Calculated properties

According to PBEsol, CsCuSe (P63/mmc, No. 194) has a unit cell volume of 164.7 Å³, a number of formula units Z of 2 and a volume per atom of 27.45 Å³.